Computed values

Sc8Ru2ZnHg (I4/mmm) by r2SCAN (remark: another spin order may be lower) → total spin moment 2.10 μB per formula unit
trigonal Ge3Si (P3m1) by r2SCAN+rVV10 → net magnetic moment 0.00 μB/formula unit
trigonal SrCoO2 (strontium cobalt oxide) (P3_121) by HSE06 (remark: other calculations of this phase find no net moment) → net moment per formula unit 3.0 μB
monoclinic BaSr2NiS3O (C2/c) by GAM (remark: another spin order may be lower) → total spin moment 2.0 μB per formula unit
KNaS (P-43m) by r2SCAN → magnetic moment per formula unit 0.00 μB
Ni2In-type SrF2 (P63/mmc) by r2SCAN → net magnetic moment 0.00 μB/formula unit
hexagonal Ti2Nb3N5 (titanium niobium nitride) (P-6m2) by WC → total magnetic moment per formula unit 0.01 μB
orthorhombic MgNb2O5 (magnesium niobium oxide) (Cmcm) by PBEsol → magnetic moment 0.00 μB/formula unit
CuSO4·H2O (P-1) by r2SCAN+rVV10 → net moment 0.00 μB/formula unit
trigonal intermetallic Ti4CrMn6Fe (P-3m1) by r2SCAN → net magnetic moment 10.43 μB per formula unit
orthorhombic MnVO4 (manganese vanadium oxide) (Cmmm) by PBE → total magnetic moment 3.79 μB/formula unit
orthorhombic intermetallic Hf4Ru3Co (Pmmm) by r2SCAN → total spin moment 1.25 μB/formula unit
tetragonal CuGaCl4 (copper gallium chloride) (I-4) by PBE → magnetic moment 0.00 μB per formula unit
tetragonal BaCdVO4 (barium cadmium vanadium oxide) (I4mm) by PBEsol (remark: another spin order may be lower) → M_tot per f.u. 0.83 μB
orthorhombic Y2Mn3P2O2 (Cmcm) by r2SCAN+rVV10 → magnetic moment 0.16 μB/formula unit
CsPb2TiCl8 (P-1) by r2SCAN+U+rVV10 → magnetic moment 1.00 μB/formula unit
orthorhombic Na4F (sodium fluoride) (Cmcm) by r2SCAN → net moment per formula unit 0.00 μB
hexagonal Ni7Ge (nickel germanide) (P-6m2) by rVV10 → total magnetic moment 2.66 μB/formula unit
triclinic KFe2Ge4O11(OH) (P-1) by r2SCAN+U → magnetic moment 0.00 μB/formula unit
Mn2Rh2SbPb3 (Pm) by PBE → magnetic moment 0.00 μB per formula unit
trigonal Bi2O2S (P-3m1) by r2SCAN+D4 → magnetic moment 0.00 μB/formula unit
rhombohedral TlMnF6 (thallium manganese fluoride) (R-3) by AM05 (remark: another spin order may be lower) → magnetic moment 3.98 μB/formula unit
hexagonal intermetallic Ba5IrGa5 (P-6m2) by r2SCAN → total magnetic moment per formula unit 0.00 μB
NiVO(OH)4·H2O (P1) by r2SCAN+U+rVV10 → net moment 0.00 μB/formula unit